Simulation summary

GdZn [Pm-3m], (110) surface / r2SCAN / adsorption energy of whole CH4 in r2SCAN -0.14 eV